r2SCAN meta-GGA gives a random mixed crystal of Y₁.₇₉₂In₀.₂₀₈O₃ (space group Ia3̄) a mixing energy per atom (ΔE_mix) of 12.6 meV atom⁻¹, an Ω (regular solution model) of 0.337 eV per shared site, a ρ of 5.21 g cm⁻³ and a relative volume deviation from Vegard's law of 0.1 %.

r2SCAN meta-GGA gives a random alloy of Fe0.75Mn0.25Al6 (space group Cmcm) a mixing energy per atom (ΔE_mix) of -1.3 meV atom⁻¹, an Ω (regular solution model) of -0.048 eV per shared site, a spin magnetisation per atom of 0.00 μB per atom, a ρ of 3.50 g cm⁻³ and a relative volume deviation from Vegard's law of -0.3 %.

r2SCAN+rVV10 gives a random mixed crystal of AgAlTe₁.₅S₀.₅ (space group I4̄2d) a mixing energy per atom (ΔE_mix) of 27.2 meV atom⁻¹, an Ω (regular solution model) of 0.290 eV per shared site, a ρ of 5.15 g cm⁻³ and a relative volume deviation from Vegard's law of -0.4 %.

r2SCAN meta-GGA predicts that a random mixed crystal of Zr₅Si₀.₇₅Ir₂.₂₅ (space group P6₃/mcm) has a mixing energy per atom (ΔE_mix) of 48.7 meV atom⁻¹, an Ω (regular solution model) of 0.693 eV per shared site, a ρ of 9.70 g cm⁻³ and a relative volume deviation from Vegard's law of 0.8 %.

r2SCAN meta-GGA gives a random mixed crystal of Cu₁.₂₅Au₀.₇₅O (space group Pn3̄m) a mixing energy per atom (ΔE_mix) of -7.4 meV atom⁻¹, an Ω (regular solution model) of -0.047 eV per shared site, a ρ of 9.28 g cm⁻³ and a relative volume deviation from Vegard's law of 0.3 %.

r2SCAN meta-GGA gives a random mixed crystal of CaAg₀.₇₅Pt₀.₂₅Sb (space group Pnma) a mixing energy per atom (ΔE_mix) of 26.3 meV atom⁻¹, an Ω (regular solution model) of 0.420 eV per shared site, a spin magnetisation per atom of 0.00 μB per atom, a ρ of 6.55 g cm⁻³ and a relative volume deviation from Vegard's law of 1.4 %.

r2SCAN meta-GGA predicts that a random mixed crystal of Y₃Ga₀.₇₅Al₀.₂₅C (space group Pm3̄m) has a mixing energy per atom (ΔE_mix) of -4.3 meV atom⁻¹, an Ω (regular solution model) of -0.116 eV per shared site, a ρ of 4.90 g cm⁻³ and a relative volume deviation from Vegard's law of -0.4 %.

r2SCAN meta-GGA predicts that a random mixed crystal of Cu₀.₇₅Ag₂.₂₅PSe₄ (space group Pmn2₁) has a mixing energy per atom (ΔE_mix) of 12.0 meV atom⁻¹, an Ω (regular solution model) of 0.170 eV per shared site, a ρ of 5.64 g cm⁻³ and a relative volume deviation from Vegard's law of 0.4 %.